We ran r2SCAN+rVV10 on Rb3Sc2CrTe6 [No. 12] and found that its Cr–Te nearest-neighbor distance is 2.82 Å, its Sc–Te nearest-neighbor distance is 2.95 Å and its Rb–Te nearest-neighbor distance is 3.56 Å.
When Mo2CuAl5 [No. 123] is calculated with r2SCAN, the shortest Al–Al bond length is 2.66 Å, the Mo–Al nearest-neighbor distance is 2.66 Å and the Mo–Cu nearest-neighbor distance is 2.66 Å.
We ran r2SCAN on V6MoRu [No. 123] and found that its V–Ru nearest-neighbor distance is 2.59 Å, its shortest V–V bond length is 2.59 Å and its V–Mo nearest-neighbor distance is 2.60 Å.
We ran r2SCAN on Dy2Ti3Si4 [P41212] and found that its shortest Si–Si bond length is 2.49 Å, its Ti–Si nearest-neighbor distance is 2.56 Å and its Dy–Si nearest-neighbor distance is 2.83 Å.
When Ca3PtCu3 [No. 12] is calculated with r2SCAN, the shortest Cu–Cu bond length is 2.41 Å, the Pt–Cu nearest-neighbor distance is 2.50 Å and the Ca–Cu nearest-neighbor distance is 2.91 Å.
When Ca3AgAl8 [No. 160] is calculated with r2SCAN, the shortest Al–Al bond length is 2.76 Å, the Ag–Al nearest-neighbor distance is 2.83 Å and the Ca–Al nearest-neighbor distance is 3.21 Å.
We ran r2SCAN on Ti2In5 [No. 127] and found that its Ti–In nearest-neighbor distance is 2.96 Å.
When Pd12Al3Bi [No. 123] is calculated with r2SCAN, the Pd–Al nearest-neighbor distance is 2.70 Å, the shortest Pd–Pd bond length is 2.72 Å and the Pd–Bi nearest-neighbor distance is 2.79 Å.
When Ca2NiGe [No. 160] is calculated with r2SCAN+rVV10, the Ni–Ge nearest-neighbor distance is 2.35 Å, the Ca–Ge nearest-neighbor distance is 3.02 Å and the Ca–Ni nearest-neighbor distance is 3.02 Å.
When La4Ni3Zn [No. 25] is calculated with r2SCAN, the Ni–Zn nearest-neighbor distance is 2.63 Å, the shortest Ni–Ni bond length is 2.67 Å and the La–Ni nearest-neighbor distance is 2.85 Å.
We ran r2SCAN on TaNb4Al [No. 12] and found that its shortest Nb–Nb bond length is 2.78 Å, its Ta–Nb nearest-neighbor distance is 2.82 Å and its Nb–Al nearest-neighbor distance is 2.84 Å.
When Ir2TiAl [No. 123] is calculated with r2SCAN, the Ir–Al nearest-neighbor distance is 2.60 Å and the Ir–Ti nearest-neighbor distance is 2.70 Å.
We ran r2SCAN on V6Mn5Ga [No. 71] and found that its V–Mn nearest-neighbor distance is 2.57 Å and its V–Ga nearest-neighbor distance is 2.63 Å.
When Mg3Ni2In4 [No. 12] is calculated with r2SCAN, the Ni–In nearest-neighbor distance is 2.56 Å, the Mg–Ni nearest-neighbor distance is 2.66 Å and the Mg–In nearest-neighbor distance is 3.03 Å.
We ran r2SCAN+rVV10 on LaCu3Te3 [No. 148] and found that its Cu–Te nearest-neighbor distance is 2.58 Å and its La–Te nearest-neighbor distance is 3.18 Å.
We ran r2SCAN on Ca2In6Ga [No. 65] and found that its shortest In–In bond length is 2.87 Å, its In–Ga nearest-neighbor distance is 3.38 Å and its Ca–In nearest-neighbor distance is 3.42 Å.